Computed values

Ca2Si [Fm-3m, #225]
functional: r²SCAN
volume of the unit cell: 366.1 Å³
number of atoms in the cell: 12

TiWV2Ge8 [C222]
functional: MACE-MPA-0 (machine-learned potential)
volume of the unit cell: 363.8 Å³
number of atoms in the cell: 24
volume per atom: 15.16 Å³

LaSc3N4 [I4/mmm]
functional: PET-OMAD-S (machine-learned potential)
volume of the unit cell (Z = 2): 209.0 Å³

HgBe3S3Te [R3m, #160]
functional: PBEsol
volume of the unit cell (hexagonal axes, 24 atoms): 442.8 Å³
volume per atom: 18.45 Å³

Ge2Sb2Se5 [P-3m1, #164]
functional: rev-vdW-DF2
volume of the unit cell: 226.3 Å³
number of atoms in the cell: 9

ScGe2SbTe5 [P3m1, #156]
functional: LDA
volume of the unit cell (Z = 1): 250.2 Å³

SnSiGe2 [Pmm2, #25]
functional: PBEsol
volume of the unit cell (12 atoms): 298.6 Å³

SnO2 [Ima2, #46]
functional: HSE06
volume of the unit cell (24 atoms): 663.8 Å³

Cd2Zn3S3Se2 [Imm2, #44]
functional: PBEsol
volume of the unit cell (20 atoms): 450.9 Å³

Ga5AlN5P [Cm, #8]
functional: r2SCAN+rVV10
volume of the unit cell: 299.2 Å³
number of formula units Z: 2

Pb2Al2Si2O9 [Pbcn, #60]
functional: r²SCAN
volume of the unit cell (60 atoms): 722.4 Å³

InGaAsSb [R3m, #160]
functional: PBE
volume of the unit cell (hexagonal axes): 357.9 Å³
number of formula units Z: 3

SnTc2O6 [P4_2/mnm, #136]
functional: HSE06
volume of the unit cell: 204.1 Å³
number of atoms in the cell: 18

CaGaGe [P6_3/mmc, #194]
functional: PBEsol
volume of the unit cell: 260.0 Å³
number of formula units Z: 4

wurtzite InP [P6_3mc, #186]
functional: PBEsol
volume of the unit cell: 101.3 Å³
number of formula units Z: 2

Zr6Ga2P [P-62m, #189]
functional: AM05
volume of the unit cell: 174.8 Å³
number of formula units Z: 1